Computed values

According to HSE06, trigonal BiRb2SbSn2 in P3m1 has a theoretical band gap of 0.32 eV.